{"formula": "CaMgSe2 (calcium magnesium selenide)", "sg": "No. 123", "xc": "LDA", "cell volume V [Å³]": 89.60, "number of formula units Z": 1, "volume per atom [Å³]": 22.40}